Calculated properties

When Na2LaYF8 [I-4m2] is calculated with r²SCAN, the NN Y–F separation is 2.29 Å, the NN La–F separation is 2.41 Å and the NN Na–F separation is 2.43 Å.